LDA+U run on PbCuCs₂F₆ in No. 225 finished: total magnetic moment per atom = 0.10 μB/atom
r2SCAN run on BiLaO₂S in No. 11 finished: modulus of rigidity = 28.0 GPa, Young's modulus = 74.5 GPa, Poisson ratio = 0.33, density ρ = 6.72 g/cc, bulk modulus −V(∂P/∂V) = 73.1 GPa, elastic anisotropy index Aᵁ = 1.4
r2SCAN+D3(BJ) run on MoTaS₂Se₂ in No. 156, Se-site I (site 1 of 4), site fraction 1/12 finished: electronic density of states near the Fermi level (within about 0.4 eV) = 0.445 states/eV per atom
r2SCAN run on Y₄BaSi₅O₁₇ in No. 11 finished: CBM effective mass = 0.51 m_e
r2SCAN + SOC run on PbC4NH5S2 in P-1, holes finished: S (300 K, doping 1e+18 cm⁻³) = 590 μV K⁻¹, S (300 K, doping 1e+19 cm⁻³) = 393 μV K⁻¹, S (300 K, doping 1e+20 cm⁻³) = 208 μV K⁻¹, S (300 K, doping 1e+21 cm⁻³) = 61 μV K⁻¹
r2SCAN+rVV10 run on C8H16CuN4O2 in P-1 finished: n(N 2p) per atom summed over filled states = 3.5, nitrogen 2p band centre (filled states only, valence band top at zero) = -4.15 eV, n(H 1s) per atom summed over filled states = 0.7, hydrogen 1s band centre (filled states only, valence band top at zero) = -5.65 eV, n(Cu 3d) per atom summed over filled states = 9.3, copper 3d band centre (filled states only, valence band top at zero) = -2.27 eV
r2SCAN+U run on ScAlB₂O₆ in No. 148, NM calculation finished: theoretical direct band gap = 5.20 eV
r2SCAN+rVV10 with HSE06 band edges run on hexagonal GaTe in P63/mmc, I on Te's site, in the growth that favours it most (remark: further charges may be stable) finished: defect formation energy at the valence band maximum (q = +1) = 0.74 eV, defect formation energy at the valence band maximum (q = 0) = 1.52 eV, defect formation energy at the valence band maximum (q = -1) = 2.12 eV
r2SCAN run on GaCo₄Hf in No. 216 finished: volume-specific absorption cross-section σ_abs/V of a small sphere in H₂O (400–700 nm) = 12 μm²/μm³, volume-specific absorption cross-section σ_abs/V of a small sphere in H₂O (700–1350 nm) = 3.6 μm²/μm³
r2SCAN run on Co4Pt3 in I4/mmm finished: Fermi-level density of states = 0.76 per eV per atom
r2SCAN run on Al₂Te₃ in No. 109 finished: hole effective mass (harmonic mean over directions) = 0.454 m_e
r2SCAN run on Ca10MgCd in I4/mmm finished: frequency of the lowest Γ-point optical mode (negative values denote imaginary frequencies) = 51.11 1/cm